DFT results

Crystal, Space group, Method, Volume of the conventional unit cell (Z = 2) [Å³]
Al3GaIn2SbAs5, Cm, PET-OMat-S (machine-learned potential), 636.1